Simulation summary

According to r2SCAN meta-GGA, Ca2Au2Sn [Immm] has a mean Bader charge (Ca) of 1.42 e, a mean Bader charge (Au) of -1.17 e and a mean Bader charge (Sn) of -0.51 e.